DFT results

HSE gives double perovskite barium manganese tungstate (remark: not the ground state) a magnetic moment per atom of 0.5 Bohr magnetons per atom.
GGA-PBEsol gives Ni2CoCuIn2 [P3m1] (on the lattice of Ni2AgCuIn2) a magnetic moment per atom of 0.2 Bohr magnetons per atom.